DFT results

We ran r2SCAN on Ir₂RhSr₂ [Immm] and found that its formation energy relative to the convex hull is 13 meV atom⁻¹, its cohesive energy per atom is 4.98 eV per atom, its density of states at the Fermi energy is 0.46 per eV per atom, its band-structure Sommerfeld coefficient γ_band is 5.45 mJ/(mol K²), its volumetric mass density is 9.72 g/cm³ and its formation energy E_f calculated with spin–orbit coupling (SOC) is -0.321 eV per atom.

When Y6MoO12 [R-3] is calculated with r2SCAN, the vibrational entropy at 50 K is 21 J/(mol K), the vibrational entropy at 100 K is 87 J/(mol K), the vibrational entropy at 200 K is 245 J/(mol K), the vibrational entropy at 298 K is 380 J/(mol K), the vibrational entropy at 600 K is 669 J/(mol K) and the vibrational entropy at 1000 K is 902 J/(mol K).

We ran PBEsol+DMFT on a thin film exposing the (111) face of BPd₆Zn₂ (ca. 9 Å thick, in the ordered crystal's own setting, outermost Pd sites occupied by Ni) and found that its electronic heat capacity coefficient is 18.882 mJ/(mol K²).

When MoV₃W₆ [P1̄] is calculated with r2SCAN, the formation energy relative to the convex hull is 23 meV atom⁻¹, the cohesive energy per atom is 6.82 eV per atom, the density of states at the Fermi energy is 0.45 per eV per atom, the band-structure Sommerfeld coefficient γ_band is 10.7 mJ/(mol K²), the volumetric mass density is 14.87 g/cm³ and the formation energy E_f calculated with spin–orbit coupling (SOC) is -0.068 eV per atom.

When Zr2NbSn [P4/mmm] is calculated with r2SCAN, the formation energy relative to the convex hull is 82 meV atom⁻¹, the cohesive energy per atom is 5.61 eV per atom, the density of states at the Fermi energy is 0.73 per eV per atom, the band-structure Sommerfeld coefficient γ_band is 6.84 mJ/(mol K²), the volumetric mass density is 7.82 g/cm³ and the formation energy E_f calculated with spin–orbit coupling (SOC) is -0.341 eV per atom.

We ran r2SCAN on Ti2FePtSb2 [I-42d] and found that its constant-volume heat capacity at 50 K is 31.8 J/(mol K), its constant-volume heat capacity at 100 K is 83.4 J/(mol K), its constant-volume heat capacity at 200 K is 126.0 J/(mol K), its constant-volume heat capacity at 298 K is 138.0 J/(mol K), its constant-volume heat capacity at 600 K is 146.4 J/(mol K) and its constant-volume heat capacity at 1000 K is 148.8 J/(mol K).

When OsTeTi [F4̄3m] is calculated with r2SCAN, the lowest q = 0 optical phonon frequency ν_opt (minus sign if imaginary) is 188.3 cm^-1, the directionally averaged linear coefficient of thermal expansion (CTE) at 300 K is 6.684 10⁻⁶/K, the Grüneisen parameter at 300 K is 1.746, the heat capacity Cp at 300 K is 70.41 J/(mol K) and the entropy (298.15 K) is 92.79 J/(mol K).

When Cu₃O₁₂Sn₄ [Im3̄] is calculated with r2SCAN, the formation energy relative to the convex hull is 69 meV atom⁻¹, the cohesive energy per atom is 4.45 eV per atom, the density of states at the Fermi energy is 0.60 per eV per atom, the band-structure Sommerfeld coefficient γ_band is 27.0 mJ/(mol K²), the volumetric mass density is 6.52 g/cm³ and the formation energy E_f calculated with spin–orbit coupling (SOC) is -1.353 eV per atom.

When CaMgRhGe2 [I-4m2] is calculated with r2SCAN, the formation energy relative to the convex hull is 100 meV atom⁻¹, the cohesive energy per atom is 3.99 eV per atom, the density of states at the Fermi energy is 0.59 per eV per atom, the band-structure Sommerfeld coefficient γ_band is 6.90 mJ/(mol K²) and the volumetric mass density is 5.46 g/cm³.

When YAg3Te3 [R-3] is calculated with r2SCAN+rVV10, the constant-volume heat capacity at 50 K is 101.5 J/(mol K), the constant-volume heat capacity at 100 K is 147.7 J/(mol K), the constant-volume heat capacity at 200 K is 167.3 J/(mol K), the constant-volume heat capacity at 298 K is 170.8 J/(mol K), the constant-volume heat capacity at 600 K is 173.6 J/(mol K) and the constant-volume heat capacity at 1000 K is 174.3 J/(mol K).

We ran PBEsol+DMFT on NiBiNO [P4/nmm] and found that its electronic heat capacity coefficient is 2.000 mJ/(mol K²).

We ran r2SCAN on L21 Ru₂SnZr and found that its formation energy relative to the convex hull is 0.0 meV atom⁻¹, its cohesive energy per atom is 6.04 eV per atom, its density of states at the Fermi energy is 0.02 per eV per atom, its band-structure Sommerfeld coefficient γ_band is 0.20 mJ/(mol K²), its volumetric mass density is 10.28 g/cm³ and its formation energy E_f calculated with spin–orbit coupling (SOC) is -0.653 eV per atom.

When Hf₃NRu [Cmcm] is calculated with r2SCAN, the formation energy relative to the convex hull is 62 meV atom⁻¹, the cohesive energy per atom is 7.13 eV per atom, the density of states at the Fermi energy is 0.81 per eV per atom, the band-structure Sommerfeld coefficient γ_band is 9.55 mJ/(mol K²), the volumetric mass density is 13.35 g/cm³ and the formation energy E_f calculated with spin–orbit coupling (SOC) is -1.103 eV per atom.

We ran r2SCAN on F₅H₄K [I4₁/a] and found that its vibrational entropy at 50 K is 33 J/(mol K), its vibrational entropy at 100 K is 89 J/(mol K), its vibrational entropy at 200 K is 170 J/(mol K), its vibrational entropy at 298 K is 229 J/(mol K), its vibrational entropy at 600 K is 352 J/(mol K) and its vibrational entropy at 1000 K is 456 J/(mol K).

When Ba₃N₂NiO [P4/mmm] is calculated with r2SCAN, the vibrational entropy at 50 K is 32.2 J/(mol K), the vibrational entropy at 100 K is 89.6 J/(mol K), the vibrational entropy at 200 K is 177.8 J/(mol K), the vibrational entropy at 298 K is 237.3 J/(mol K), the vibrational entropy at 600 K is 351.4 J/(mol K) and the vibrational entropy at 1000 K is 438.9 J/(mol K).

We ran r2SCAN on GeMg₂Rh₄Ti [P4/mmm] and found that its formation energy relative to the convex hull is 1 meV atom⁻¹, its cohesive energy per atom is 4.97 eV per atom, its density of states at the Fermi energy is 0.26 per eV per atom, its band-structure Sommerfeld coefficient γ_band is 4.80 mJ/(mol K²) and its volumetric mass density is 8.51 g/cm³.